First-principles data

Crystal; Symmetry; System; Functional; Remark; Result
intermetallic Sc2Ag; I4/mmm; -; DFT (r2SCAN); -; "electrons per atom (filled shells, Sc 3d) 1.9; band centre from the Fermi level (filled shells, Sc 3d) -1.20 eV; electrons per atom (filled shells, Ag 4d) 9.7; band centre from the Fermi level (filled shells, Ag 4d) -5.30 eV"
thallium mercury oxide TlHgO; C2/m; -; r2SCAN+rVV10; -; "electron mass within layers 0.21 m_e; electron density of states mass 0.48 m_e; effective density of conduction states at 300 K 8.4e+18 per cm³; distance to the next conduction band 0.86 eV; hole mass 0.85 m_e; hole mass within layers 0.67 m_e"
Ti4C3N; Pm-3m; N 1s core level, reference: TiN, in space group 225; DFT (r2SCAN); -; "binding energy from the Fermi level 396.66 eV; binding energy shift -0.51 eV; initial state part of the shift -0.44 eV; screening part of the shift -0.06 eV"
Pnma Ru4Si3(001)/Cmc2_1 Bi2GeO5(110); -; -; r2SCAN+rVV10; -; "shortest distance across 1.68 Å; interface dipole 1.70 eV"
La2AgAl; P4/mmm; -; DFT (r2SCAN); -; "quadrupole coupling size (Al) 6.23 MHz; highest NQR line (Al) 1.87 MHz"
Cu2CdHfSe2Te2; Fmm2; +0.5% biaxial strain in the (001) plane; DFT (PBEsol); doubtful; "mean electronic relative permittivity 10.83; long-wavelength refractive index (mean over directions) 3.291"
P2/c InNbO4(110)/I-42d CuAlS2(110); -; -; r2SCAN+rVV10; -; "work of separation 1.33 J/m²; shortest distance across 1.78 Å; interface dipole -0.763 eV"
Sb4S3SeTe2; R3m; -; HSE06+D3(BJ); -; volume 25.6 Å³/atom
sodium aluminum oxide NaAlO2; P6_3/mmc; -; DFT (PBEsol); -; electron effective mass 0.35 m_e
amorphous Si0.58Ca0.16Ti0.15B0.11O1.78; -; -; r2SCAN+rVV10; "a learned potential made the glass; the cells have voids; this method failed its lab check; its conductivities tend to be low"; "Allen-Feldman thermal conductivity (100 K) 0.431 W/(m K); Allen-Feldman thermal conductivity (150 K) 0.581 W/(m K); Allen-Feldman thermal conductivity (200 K) 0.681 W/(m K); Allen-Feldman thermal conductivity (250 K) 0.752 W/(m K); Allen-Feldman thermal conductivity (400 K) 0.878 W/(m K); Allen-Feldman thermal conductivity (500 K) 0.923 W/(m K)"
Mg2Si5N8; Cc; holes; r2SCAN + SOC; -; "highest power factor over relaxation time (300 K) 13 ×10¹⁰ W/(m K² s); highest power factor over relaxation time (600 K) 20 ×10¹⁰ W/(m K² s); highest power factor over relaxation time (900 K) 21 ×10¹⁰ W/(m K² s)"
TmPaN2Se; I4mm; -; hybrid DFT (HSE06); 4f levels left out; theoretical band gap 2.55 eV